Simulation summary

Within r²SCAN, Ta2RuPd6 (space group C2/m) is found to have a bulk resistivity times mean free path along the axis where the product is largest of 17.8 ×10⁻¹⁶ Ω m².

Within r2SCAN+rVV10, SrRhBi3 (space group Pmn21) is found to have a bulk resistivity times mean free path along the axis where the product is largest of 29.1 ×10⁻¹⁶ Ω m².

Within r²SCAN, Ba3GaAlSi2 (space group Imm2) is found to have a bulk resistivity times mean free path along the axis where the product is largest of 389 ×10⁻¹⁶ Ω m².

Within r²SCAN, HfNb2Ge2 (space group P4/mbm) is found to have a bulk resistivity times mean free path along the axis where the product is largest of 39.1 ×10⁻¹⁶ Ω m².